Simulation summary

With rev-vdW-DF2, we obtain for CsAu₃ in R3̄m a unit cell volume (hexagonal axes, Z = 3) of 370.9 Å³.
With r²SCAN, we obtain for Sc4MgPd2Ag in R-3m a cell volume (hexagonal axes) of 464.9 Å³ and a number of atoms in the cell of 24.
With PBEsol, we obtain for Cd₂HgS₂Te in P3m1 a conventional cell volume (6 atoms) of 166.4 Å³.
With PBEsol, we obtain for Sc₃N₂ in C2/m a unit-cell volume of 138.1 Å³ and a number of formula units Z of 2.
With HSE06, we obtain for PbSnSe₂ in R3m a conventional cell volume (hexagonal axes, 12 atoms) of 356.2 Å³.
With r²SCAN, we obtain for Cs₃Cu₃Se₄ in Immm a cell volume V of 1188 Å³ and a number of formula units Z of 4.
With r²SCAN, we obtain for CuScS₂ in P3m1 a unit cell volume of 72.44 Å³ and a number of atoms in the cell of 4.
Calculations on FePdPt6 in Fm-3m with r²SCAN yield a unit cell volume (32 atoms) of 478.1 Å³ and a volume per atom of 14.94 Å³.
With PET-OMat-S (machine-learned potential), we obtain for MgK2SiSe4 in I-42m a volume of the conventional unit cell (16 atoms) of 517.9 Å³.
Calculations on Hf2Pb in I4/mcm with r²SCAN yield a unit cell volume (Z = 4) of 276.1 Å³.
Calculations on NiAs-type magnesium selenide in P6₃/mmc with r²SCAN+D3(BJ) yield a unit cell volume (4 atoms) of 80.15 Å³.
Calculations on RbBaLuIrO6 in F-43m with r²SCAN yield a unit cell volume (40 atoms) of 563.2 Å³.